{"compound": "Zr6Os7Ga16", "space_group": "Fm-3m", "method": "r²SCAN", "ΔH_f [eV per atom]": -0.40}
{"compound": "cubic YTiBr6", "space_group": "Fm-3m", "method": "GGA-PBEsol", "ΔH_f [eV per atom]": -1.55}
{"compound": "Y12TlSn3", "space_group": "P4/mmm", "method": "HSE", "remark": "doubtful: it includes the strain energy of another functional's geometry", "ΔH_f [eV per atom]": -0.39}
{"compound": "orthorhombic TlBa2FeO5", "space_group": "Cmc2_1", "method": "r²SCAN+U", "ΔH_f [eV per atom]": -2.06}